Computed values

Calculations on NbO₂F in #9 with r2SCAN yield a maximum polar LO phonon wavenumber of 1030 1/cm. Calculations on Ti₈CuAg₃ in #123 with r2SCAN yield an average Bader charge of Cu of -1.20 e and an average Bader charge of Ag of -1.00 e. With r2SCAN+U, we obtain for CaCoSnO₄ in #74 a magnetization M of 0.00 μ_B/atom. Calculations on Nb₄Cu₃ in #191 with r2SCAN yield an E_f of 0.01 eV per atom. Calculations on ZrTaRu2 in P4/mmm with r2SCAN yield an electronic density of states near the Fermi level (within about 0.2 eV) of 0.760 states/eV per atom and a mean magnitude of the group velocity on the Fermi surface of 3.690 10⁵ m/s. Calculations on LiCeSn2Br8 in P2/m with r2SCAN+U yield a magnetization M of 0.08 μ_B/atom. Calculations on GdPd₂Ga in #62 with r2SCAN yield a log-log slope of magnetic moment versus volume of 0.01 and a bulk modulus B of 113 GPa. With r2SCAN+rVV10 with HSE06 band edges, we obtain for the cubic LaZn (100)/cubic TiNiSn (100) interface (remark: this method failed a lab check: a barrier's change between two metals on one substrate) a Schottky barrier height for electrons of -0.03 eV and a Schottky barrier height for holes of 0.62 eV.